DFT results

formula & space group & case & method & remark & result \\
\hline
Mg4Se3S & Pmn21 & - & r2SCAN+rVV10 & - & energy separation ΔE to the next valence band 0.00 eV \\
Sc12Cu5Sn & Immm & - & r²SCAN & - & (ρλ)_max (worst transport axis) 71.7 ×10⁻¹⁶ Ω m²; spin polarisation of the current 2 % \\
KCuO2 & Cmcm & - & r²SCAN & - & B$_{0}$ 41 GPa \\
monoclinic hafnium dioxide & #14 & N$_{O}$–Ca$_{Hf}$ pair & HSE & the host may rearrange around Ca_Hf–N_O(+5); Ca_Hf–N_O(+5) may not be converged; the host may rearrange around Ca_Hf(0); the host may rearrange around N_O(+6); N_O(+6) may not be converged & binding energy of the complex (Fermi level at the host's own trapped hole's level, energy released on pairing) 1.40 eV \\
monoclinic strontium nickel plutonium oxide (SrNiPuO$_{6}$) & #15 & - & HSE & - & maximum absolute local magnetic moment on Pu (atomic-sphere integration) 1.29 μB; maximum absolute local magnetic moment on Ni (atomic-sphere integration) 0.89 μB; maximum absolute local magnetic moment on O (atomic-sphere integration) 0.18 μB \\
Pd9CuAg2 & P4/mmm & - & r²SCAN & - & spin polarization at E$_{F}$ -9 % \\
orthorhombic cesium magnesium silver sulfide (CsMgAgS$_{2}$) & #67 & S$_{Ag}^{0}$ defect, supercell of 30 atoms & DFT-LDA & - & theoretical widest band gap in the vicinity of the Fermi level 1.792 eV; theoretical electronic gap between occupied and empty levels 0.098 eV \\
CdZn$_{2}$MgTeSSe$_{2}$ & Pm & - & GGA-PBEsol & doubtful & static dielectric constant ε$_{0}$ 10.1 \\
tetragonal mercury cadmium telluride (HgCdTe$_{2}$) & #115 & Cd$_{Hg}$ defect, Δμ at the growth limit of lowest defect ΔH$_{f}$ & r2SCAN+rVV10 with HSE06 band edges & - & E$_{form}$ at the VBM (q = +2) 0.93 eV; E$_{form}$ at the VBM (q = 0) -0.01 eV \\
tetragonal intermetallic HfAgCu & #129 & - & PET-OMat-S (machine-learned potential) & - & VRH shear modulus G 21.42 GPa; Young's modulus E in the Hill approximation 60.83 GPa; elastic stiffness c11 133.3 GPa; elastic stiffness c12 132.3 GPa; elastic stiffness c13 106.0 GPa; elastic stiffness c33 183.5 GPa \\
orthorhombic intermetallic Ba$_{3}$Pt$_{2}$Au$_{3}$ & #63 & - & r²SCAN & - & Re ε$_{r}$ at 633 nm wavelength 3.5; imaginary relative permittivity (2nk) at 633 nm 11 \\
orthorhombic ytterbium(II) bromide(001) & #60 & 10.8 Å thin film & HSE12s & - & theoretical minimum vertical band gap 4.028 eV \\
monoclinic Pb$_{2}$CdTeO$_{6}$ & #15 & - & r²SCAN & - & formation enthalpy -1.27 eV per atom \\
LiB2N2H11 & P21/c & electrons & HSE06 + SOC & - & max. power factor/τ (T = 300 K) 14 ×10¹⁰ W/(m K² s); max. power factor/τ (T = 600 K) 28 ×10¹⁰ W/(m K² s); max. power factor/τ (T = 900 K) 38 ×10¹⁰ W/(m K² s) \\
orthorhombic BaLaCuTiO$_{6}$ & #51 & - & r²SCAN & - & theoretical smallest valence-to-conduction band separation at the same k-point 0.58 eV \\
trigonal Mg$_{3}$Cd$_{3}$Se$_{2}$Te$_{4}$ & #156 & - & r²SCAN & - & formation enthalpy -0.91 eV per atom \\